Calculated properties

| crystal | space group | system | functional | remark | result |
|---|---|---|---|---|---|
| OsB2 on c-BN(001) | - | - | DFT (r2SCAN) | - | areal energy density of the interface 4.29 J/m2 |
| ordered GeS<sub>0.25</sub>Se<sub>1.75</sub> | P3m1 | - | rVV10 | - | electronic DOS in a window of about ±0.4 eV centered on the Fermi energy 0.436 states/eV per atom; isotropic shear modulus μ (Hill approximation) 13.95 GPa; Young's modulus E in the Hill approximation 37.03 GPa; C<sub>11</sub> 94.22 GPa; C<sub>12</sub> 40.44 GPa; C<sub>13</sub> 25.05 GPa |
| Sc<sub>3</sub>TlB | Pm-3m | - | DFT (r2SCAN) | - | mean atoms-in-molecules (AIM) charge on Sc 1.53 e; mean atoms-in-molecules (AIM) charge on Tl -2.11 e; mean atoms-in-molecules (AIM) charge on B -2.48 e |
| MnFe<sub>5</sub>PtPd | Amm2 | - | GAM | doubtful: it relaxed to a cell whose proportions differ from the given one's by over 8% | electronic DOS in a window of about ±0.2 eV centered on the Fermi energy 0.777 states/eV per atom; spin polarisation of the electronic states near the Fermi level -60.62 %; maximum atom-resolved spin moment 3.827 Bohr magnetons |
| Rh<sub>3</sub>Cu<sub>6</sub>InSn<sub>2</sub> | C2/m | - | DFT (r2SCAN) | - | lowest zone-center optical phonon frequency (negative if imaginary) 72.66 cm-1 |
| tetragonal ErNi4As2 | P42/mnm | - | DFT (r2SCAN) | - | bulk modulus K 165 GPa |
| Ba<sub>4</sub>SbTe<sub>2</sub>I | P2/m | - | r2SCAN+rVV10 | - | m<sub>e</sub>* (DOS) 0.50 m₀; effective density of states at the conduction band edge at 300 K 8.8e+18 cm^-3; energy offset of the second conduction band from the first 1.28 eV; valence-band hole effective mass 0.56 m₀; density-of-states mass m<sub>d</sub>* for holes 0.75 m₀; effective density of states for holes at T = 300 K 1.6e+19 cm^-3 |
| NaRaSc(BO3)2 | R-3 | - | DFT (r2SCAN) | - | calculated bandgap 4.22 eV |
| Li<sub>2</sub>TlInF<sub>6</sub> | R-3 | - | DFT (r2SCAN) | - | m<sub>e</sub>* (DOS) 0.86 m₀; effective density of states at the conduction band edge at 300 K 2e+19 cm^-3; energy offset of the second conduction band from the first 2.43 eV; valence-band hole effective mass 4.7 m₀; density-of-states mass m<sub>d</sub>* for holes 14 m₀; effective density of states for holes at T = 300 K 1.3e+21 cm^-3 |
| La2Mg2In3 | Cmcm | - | DFT (r2SCAN) | - | single-crystal elastic constant C11 98.1 GPa; single-crystal elastic constant C12 24.4 GPa; single-crystal elastic constant C13 37.2 GPa; single-crystal elastic constant C22 111 GPa; single-crystal elastic constant C23 24.7 GPa; single-crystal elastic constant C33 84.9 GPa |
| La<sub>4</sub>IrPtAu<sub>2</sub> | P2/m | (111) facet, terminated by La<sub>4</sub>IrPtAu<sub>2</sub> over La<sub>4</sub>IrPtAu<sub>2</sub> | DFT (r2SCAN) | - | surface formation energy 0.68 J/m2 |
| Ag<sub>3</sub>Mn<sub>2</sub>Cl<sub>8</sub> | C2/m | - | r2SCAN+U+rVV10 | - | principal component of the electric field gradient at the manganese site -1.21 ×10²¹ V/m²; manganese electric field gradient (EFG) asymmetry parameter 0.71; Mn quadrupolar coupling constant C<sub>Q</sub> (absolute value) 9.64 MHz; maximum manganese nuclear quadrupole resonance (NQR) frequency 2.68 MHz |
| Y<sub>5</sub>Ru<sub>2</sub>In<sub>2</sub> | Cmce | - | DFT (r2SCAN) | - | small-sphere absorption in water over the 400–700 nm range 16 μm²/μm³; small-sphere absorption in water over the 700–1350 nm range 4.5 μm²/μm³ |
| Ba10Bi4O3 | I4/mmm | (101) surface, ending in BaO over Ba, BaO and Ba and, on the other side, ending in Ba over Bi | r2SCAN+rVV10 | - | γ<sub>avg</sub> 0.52 J/m2; mean direction-averaged surface stress (tensile positive) 0.8 N/m |
| CrBr<sub>2</sub>·2H<sub>2</sub>O | C2/m | - | r2SCAN+U+rVV10 | - | ΔE<sub>hull</sub> 9 meV per atom; crystallographic density D<sub>x</sub> 3.27 g/cm3 |
| Ca<sub>2</sub>O<sub>5</sub>I | C2 | - | SevenNet-0 (machine-learned potential) | - | lowest zone-center optical phonon frequency (negative if imaginary) 126.3 cm-1 |
| LaCoNb<sub>2</sub>O<sub>7</sub>Br | P4/mmm | +1.5% (001) biaxial strain | AM05 | - | electronic DOS in a window of about ±0.4 eV centered on the Fermi energy 0.391 states/eV per atom; spin polarisation of the electronic states near the Fermi level -76.21 %; maximum atom-resolved spin moment 2.511 Bohr magnetons |
| Mg<sub>14</sub>ZnNiO<sub>16</sub> | P4/mmm | at a temperature of 600 K | r2SCAN+U | - | cubic anharmonicity of the forces at classical thermal amplitudes as a percentage of the harmonic term 19; four-phonon percentage of the total scattering rate of heat-carrying phonons 12 |
| ZrRhPdAu | Pmmm | uniaxial strain ε = +0.8% along [010] | PET-MAD-S 1.6 (machine-learned potential) | without LO-TO splitting | highest-frequency Γ mode without LO–TO splitting 188 cm-1 |
| Sr4CaF10 | I4/m | electrons | HSE06 + SOC | - | thermopower at 300 K for a doping level of 1e+18 cm⁻³ -411 uV/K; thermopower at 300 K for a doping level of 1e+19 cm⁻³ -220 uV/K; thermopower at 300 K for a doping level of 1e+20 cm⁻³ -72 uV/K |
| CaPdSn<sub>2</sub> | Cmcm | pressure: 6 GPa | DFT (r2SCAN) | - | mean atomic volume 21.6 Å³ per atom |
| NaGdSe<sub>2</sub> | R-3m | - | r2SCAN+rVV10 | - | single-crystal elastic constant C11 95.9 GPa; single-crystal elastic constant C12 25.0 GPa; single-crystal elastic constant C13 23.6 GPa; single-crystal elastic constant C33 60.3 GPa; single-crystal elastic constant C44 25.9 GPa; single-crystal elastic constant C14 6.2 GPa |
| CrTiV<sub>2</sub>O<sub>6</sub> | R3 | - | r2SCAN+U | - | B/G 2.44; P-wave velocity V<sub>P</sub> 8.29 km s⁻¹; transverse sound velocity 4.27 km s⁻¹; mean sound speed 4.78 km s⁻¹; Debye temperature 658 K; minimum lattice thermal conductivity 2.0 W/(m K) |
| Sc<sub>2</sub>InN | P6<sub>3</sub>/mmc | - | DFT (r2SCAN) | - | TCR at 300 K 0.40 % per K; resistivity ρ at T = 77 K 2.8 μΩ-cm; lowest 8 nm nanowire resistivity among the three axes at 300 K 25 μΩ-cm; current-weighted MFP at 300 K 6.6 nm; Drude relaxation time at 300 K 12 fs; electronic heat conductivity λ<sub>e</sub> at 300 K by the Wiedemann–Franz–Lorenz law 34 W/(m K) |